TiMoC, (110) thin film, about 8 Å thick, with V for the outermost Ti | DFT-PBEsol | E$_{vac}$ − E$_{F}$: 3.94 eV
hexagonal TaNiB(11$\bar{2}$0) surface [P$\bar{6}$2m], no spin | DFT-r2SCAN | surface energy: 3.40 J/m2